Computed values

## Ba3Br5Cl in C2/c
r²SCAN+rVV10 results
nearest neighbours (Ba–Cl): 3.23 Å
nearest neighbours (Ba–Br): 3.26 Å

## monoclinic Cr1 F2 O2 (001) in P2_1/c, F-terminated, with O beneath
r²SCAN+rVV10 results
tensile surface stress averaged over directions: -0.2 N/m

## cubic Ga1 In8 Pd3 in Pm-3m
r2SCAN results
mean Bader basin volume (Pd): 22.2 Å³
mean Bader basin volume (In): 22.5 Å³
mean Bader basin volume (Ga): 21.1 Å³

## α-FeSi2 on Si(001)
r2SCAN results
interface energy: 1.25 J/m²

## CdZnSeS in R3m
r²SCAN shifted to the HSE06 gap results
refractive index at 589 nm (across c): 2.54
refractive index at 589 nm (along c): 2.69

## rhombohedral ordered SrSe0.75S0.25 in R-3m, sulfur monovacancy
DD-RSH-CAM results
remark: further charges may be stable
transition level above valence band (+2/+1): 1.84 eV
transition level below conduction band (+2/+1): 1.94 eV
transition level above valence band (+1/0): 2.98 eV
transition level below conduction band (+1/0): 0.80 eV

## rhombohedral Ag1 Ga1 Te2 in R3m, neutral antisite tellurium on the gallium sublattice, 28-site supercell
optB88-vdW results
remark: doubtful: the average over energy may be far from the value at the Fermi level itself, and can even change the other way
density of states within about 0.4 eV of the Fermi level: 0.252 states/eV per atom

## triclinic C3 Fe1 O3 S1 in P-1
r²SCAN+rVV10 results
magnetic moment: 0.00 μB per atom

## GeB31P32H in R3m, no spin
r²SCAN+rVV10 results
volume: 11.7 Å³ per atom

## La2RuPd3Ge4 in P-4m2, (100) surface, ending in LaPd2Ge2 over LaRuPdGe2
r2SCAN results
work function: 3.91 eV

## monoclinic C5H10N2O5 in C2/c
r²SCAN+rVV10 results
distance to the next valence band: 0.00 eV

## tetragonal Ba1 Si1 Zn3 in P4/nmm
PBEsol+SOC results
calculated band gap: 0.00 eV